Computed values

Formula; Symmetry; System; Method; Remark; Result
WPt; P4/nmm; -; GGA-PBEsol; -; "min. optical phonon freq. at Γ (imag. as negative) 51.33 cm^-1; basal-plane resistivity due to electron-phonon scattering at 300 K 8.209 μΩ-cm; c-axis electron-phonon resistivity at 300 K 29.49 μΩ-cm; λe-ph 0.374; conduction-electron mean free path at 300 K 10.71 nm"
CoNiIr₄Si₄; P3̄m1, #164; (1,1) superlattice; HSE; -; compression modulus 245 GPa
Rb2AgNbS4; Fddd; -; r2SCAN and r2SCAN+rVV10; -; "ε_inf 4.03; ionic dielectric constant ε_ion 2.63; refractive index 2.01; linear birefringence 0.301; reflectance in the transparent region below the gap 0.112; electronic polarisability 27.7 Å³ per formula unit"
Pr₂(I₂O₆)(IO₃)₄; P2₁/c, #14; -; r2SCAN shifted to the HSE06 gap; 4f levels left out; "direct optical absorption onset E_onset at 1 μm⁻¹ 4.94 eV; theoretical energy difference ΔE (absorption onset minus band gap) 0.01 eV; direct optical absorption onset E_onset at 10 μm⁻¹ 5.20 eV; direct-transition absorption coefficient α(589 nm) 0.00 per μm; ideal PCE at 0.5 μm absorber thickness (direct transitions only) 0.0 %"